Simulation summary

r2SCAN+rVV10 run on RbAcTe4 (space group P4/nbm) finished: electric field gradient Vzz at Te = 75.8 ×10²¹ V/m², EFG asymmetry (Te) = 0.09
r2SCAN run on Sc12Ni6Cu (space group Im-3) finished: average net Bader charge per Sc atom = 1.23 e, average net Bader charge per Ni atom = -1.89 e, average net Bader charge per Cu atom = -2.55 e
r2SCAN+rVV10 run on Fr5AuH4 (space group Immm) finished: hole effective mass along the a axis = 0.61 m0, mh* along b = 0.76 m0, mh* (∥ c) = 1.1 m0
r2SCAN run on ScRu3C (space group Pm-3m) finished: elastic constant C11 = 508 GPa, elastic constant C12 = 126 GPa, elastic constant C44 = 130 GPa